Calculated properties

## RhGa in P213
r²SCAN results
EFG Vzz (Rh): 6.27 ×10²¹ V/m²
ηQ(Rh): 0.00
EFG Vzz (Ga): -5.98 ×10²¹ V/m²
ηQ(Ga): 0.00
modulus of the gallium nuclear quadrupole coupling e²Qq/h: 24.7 MHz
highest-frequency Ga NQR line: 12.4 MHz

## I-42d AgGaS2(110) on P-3m1 ZrSe2(0001)
r2SCAN+rVV10 results
work of separation: 0.224 J m-2
minimum interfacial distance: 3.21 Å
dipole potential step across the interface: 0.0393 eV